r2SCAN+rVV10 run on GaInP2S8 [P222] (remark: elastically unstable) finished: stiffness matrix element C11 = 67.7 GPa, stiffness matrix element C12 = 0.0 GPa, stiffness matrix element C13 = 7.4 GPa, stiffness matrix element C22 = 64.6 GPa, stiffness matrix element C23 = 5.7 GPa, stiffness matrix element C33 = 10.6 GPa
AM05 run on MoNaCsCl6 [P312], (0001) plane strained biaxially by +2.4% finished: electronic DOS in a window of about ±0.2 eV centered on the Fermi energy = 0.843 states/eV per atom, spin polarization near the Fermi level = 100 %, largest local spin magnetic moment μ_spin = 1.310 Bohr magnetons
DFT (r2SCAN) run on AuCeGe [P6_3/mmc] finished: Bader volume averaged over Ce sites = 21.3 Å^3, Bader volume averaged over Au sites = 25.9 Å^3, Bader volume averaged over Ge sites = 22.8 Å^3
DFT (r2SCAN) run on HfY2N3 [P-3m1] finished: atomic volume = 13.4 Å³/atom